Calculated properties

Formula & Symmetry & Theory & Field gradient Vzz (Ag) [×10²¹ V/m²] & Field gradient's asymmetry (Ag) & Field gradient Vzz (H) [×10²¹ V/m²] & Field gradient's asymmetry (H) & Quadrupole coupling size (H) [MHz] & Highest NQR line (H) [MHz] \\
\hline
AgMn3(H2AsO4)(AsO4)2 & C2/c & r2SCAN+U & 14.3 & 0.19 & 1.21 & 0.32 & 0.083 & 0.069 \\